Computed values

Compound; Symmetry; Functional; Binding energy of a hydrogen-like donor [meV]; Orbital radius of a hydrogen-like donor [Å]; Static permittivity that screens a point charge
monoclinic ordered CdIn₀.₅Ga₀.₅GeN₃; #4; DFT (r2SCAN); 14.3; 43.8; 11.5